Crystal  Symmetry  Theory  Binding energy of the lowest direct exciton [eV]  Refractive index at 589 nm with excitons
Si3CO8  C2  HSE06+BSE  1.034  1.640